At the r2SCAN level, CaMg2In (Pmmn) shows an EFG V_zz (Ca) of 0.37 ×10²¹ V/m², a calcium electric field gradient (EFG) asymmetry parameter of 0.17, a Ca NQCC (absolute value) of 0.365 MHz, a highest zero-field quadrupole resonance frequency of the Ca nuclei of 0.078 MHz, an EFG V_zz (Mg) of 0.81 ×10²¹ V/m² and a magnesium electric field gradient (EFG) asymmetry parameter of 0.01.